DFT results

* BaSnZn (P63/mmc): r²SCAN pressure dependence ∂νi/∂P of the highest-frequency vibration 6.6 cm-1/GPa, γi of the highest-frequency mode 1.48, minimum Grüneisen coefficient of vibrational modes with wavenumbers of at least 50 cm-1 -0.1, B0 39 GPa
* Hf2N2S (P-3m1): r²SCAN pressure dependence ∂νi/∂P of the highest-frequency vibration 4.4 cm-1/GPa, γi of the highest-frequency mode 1.26, minimum Grüneisen coefficient of vibrational modes with wavenumbers of at least 50 cm-1 0.69, B0 177 GPa
* Cd3Mg2S4Te (I-4m2): r²SCAN+rVV10 pressure dependence ∂νi/∂P of the highest-frequency vibration 4.8 cm-1/GPa, γi of the highest-frequency mode 0.74, minimum Grüneisen coefficient of vibrational modes with wavenumbers of at least 50 cm-1 -0.9, B0 56 GPa
* wurtzite MgTe: r²SCAN+rVV10 pressure dependence ∂νi/∂P of the highest-frequency vibration 8.5 cm-1/GPa, γi of the highest-frequency mode 1.22, minimum Grüneisen coefficient of vibrational modes with wavenumbers of at least 50 cm-1 0.8, B0 39 GPa
* B2 HfRh: r²SCAN pressure dependence ∂νi/∂P of the highest-frequency vibration 2.2 cm-1/GPa, γi of the highest-frequency mode 2.90, minimum Grüneisen coefficient of vibrational modes with wavenumbers of at least 50 cm-1 2.9, B0 188 GPa
* AsDyPt (P63/mmc): r²SCAN pressure dependence ∂νi/∂P of the highest-frequency vibration 3.2 cm-1/GPa, γi of the highest-frequency mode 1.69, minimum Grüneisen coefficient of vibrational modes with wavenumbers of at least 50 cm-1 1.3, B0 117 GPa
* BiInO3 (Pna21): r²SCAN pressure dependence ∂νi/∂P of the highest-frequency vibration 4.6 cm-1/GPa, γi of the highest-frequency mode 0.76, minimum Grüneisen coefficient of vibrational modes with wavenumbers of at least 50 cm-1 -1.29, B0 98 GPa
* palladosilicide (Pd2Si): r²SCAN pressure dependence ∂νi/∂P of the highest-frequency vibration 4.5 cm-1/GPa, γi of the highest-frequency mode 2.37, minimum Grüneisen coefficient of vibrational modes with wavenumbers of at least 50 cm-1 1.7, B0 189 GPa
* perovskite O3VY (Pnma): r²SCAN+U pressure dependence ∂νi/∂P of the highest-frequency vibration 5.1 cm-1/GPa, γi of the highest-frequency mode 1.53, minimum Grüneisen coefficient of vibrational modes with wavenumbers of at least 50 cm-1 0.67, B0 197 GPa
* CrMn5O8 (C2/m): r²SCAN+U pressure dependence ∂νi/∂P of the highest-frequency vibration 4.1 cm-1/GPa, γi of the highest-frequency mode 1.02, minimum Grüneisen coefficient of vibrational modes with wavenumbers of at least 50 cm-1 -0.5, B0 160 GPa
* NdPd3S4 (Pm-3n): r²SCAN pressure dependence ∂νi/∂P of the highest-frequency vibration 5.1 cm-1/GPa, γi of the highest-frequency mode 1.64, minimum Grüneisen coefficient of vibrational modes with wavenumbers of at least 50 cm-1 -1.1, B0 112 GPa
* B4NiY (I4/mmm): r²SCAN pressure dependence ∂νi/∂P of the highest-frequency vibration 7.7 cm-1/GPa, γi of the highest-frequency mode 1.33, minimum Grüneisen coefficient of vibrational modes with wavenumbers of at least 50 cm-1 0.58, B0 195 GPa